Q: What does r²SCAN give for Ca2Zn2Ge (C2/m)?
A: The average Bader charge of Ca is 1.35 e, the average Bader charge of Zn is -0.60 e and the average Bader charge of Ge is -1.49 e.

Task: estimate the r²SCAN result for Mn3Pd (R-3m).
Answer: ρ_calc 7.68 g/cm^3, formation energy ΔEcp relative to the most competing phases 18 meV/atom, cohesive energy 3.70 eV atom⁻¹ and N(EF) 0.49 per eV per atom